First-principles data

Te$_{2}$O$_{5}$ (#4) by r2SCAN, static, by perturbation theory => maximum static SHG coefficient for parallel polarizations 26.77 pm/V, powder-averaged static SHG coefficient 15.21 pm/V
CaTlCl$_{3}$ (#62) by the static χ⁽²⁾, static, by perturbation theory => maximum static SHG coefficient for parallel polarizations 0.00 pm/V, powder-averaged static SHG coefficient 0.00 pm/V